Simulation summary

When YAg4Zn2 (space group I4/mmm, #139) is calculated with DFT-r2SCAN, the average Bader volume per Y atom is 16.0 Å^3, the average Bader volume per Ag atom is 20.3 Å^3 and the average Bader volume per Zn atom is 14.7 Å^3.
We ran r²SCAN+U on Ra2CuMn(P2O7)2 (space group P1, #1) and found that its cell volume per atom is 13.8 Å3/atom.
We ran DFT-r2SCAN on Mg2Pt9In (space group P4/mmm, #123) and found that its density of states at the Fermi energy including spin-orbit interaction is 0.86 per eV per atom.
We ran DFT-r2SCAN on Ca2Pd3ZnSi4 (space group P-4m2, #115) and found that its zz component of the Ca electric-field-gradient tensor in its principal axis system is 1.29 ×10²¹ V/m², its asymmetry parameter of the electric field gradient at Ca is 0.34, its Ca NQCC (absolute value) is 1.27 MHz, its frequency of the uppermost Ca NQR line is 0.268 MHz, its zz component of the Zn electric-field-gradient tensor in its principal axis system is -1.19 ×10²¹ V/m² and its asymmetry parameter of the electric field gradient at Zn is 0.00.
When BaNiAl6 (space group P4/mmm, #123) is calculated with DFT-r2SCAN, the spectral reflectance R(λ) at 450 nm is 57 %, the spectral reflectance R(λ) at 550 nm is 51 %, the spectral reflectance R(λ) at 633 nm is 48 % and the spectral reflectance R(λ) at 650 nm is 47 %.
We ran DFT-r2SCAN on BaSr2Pt7B2 (space group R-3m, #166) and found that its interband imaginary permittivity ε″ at 3 eV is 9.6 and its interband imaginary permittivity ε″ at 5 eV is 6.4.
We ran DFT-r2SCAN on Ta4NiP (space group P4/mcc, #124) and found that its rms vibrational amplitude of tantalum along a single axis at T = 0 K is 0.028 angstrom, its rms vibrational amplitude of nickel along a single axis at T = 0 K is 0.035 angstrom and its rms vibrational amplitude of phosphorus along a single axis at T = 0 K is 0.042 angstrom.
When YNbON2 (space group Pmc21) is calculated with DFT-r2SCAN, the cell volume per atom is 13.0 Å3/atom.